According to PBEsol, Mn<sub>2</sub>KS<sub>2</sub> [I4/mmm] (remark: doubtful; other calculations of this phase find no net moment) has a total spin moment per formula unit of 1.67 μB.

According to r2SCAN+rVV10, NaMoO3(OH)·H2O [P21] has a total spin moment per formula unit of 0.00 μB.

According to HSE03, BiFeSrBaO<sub>6</sub> [F-43m] (remark: not the ground state) has a total spin moment per formula unit of 3.13 μB.

According to HSE06, GdMg<sub>3</sub> [Fm-3m] (remark: not the ground state) has a total spin moment per formula unit of 7.38 μB.

At the r2SCAN level, Be<sub>7</sub>RuGe<sub>8</sub>As<sub>16</sub> [P1] shows a total spin moment per formula unit of 0.00 μB.

At the r2SCAN+U level, Co<sub>2</sub>CuO<sub>4</sub>H [R-3m] shows a total spin moment per formula unit of 0.00 μB.

According to r2SCAN+U, MnPtTiO6 [P-31c] has a total spin moment per formula unit of 0.00 μB.

According to PBEsol, orthorhombic KY₂MnO₅ [#71] (remark: other calculations of this phase find no net moment) has a total spin moment per formula unit of 4.00 μB.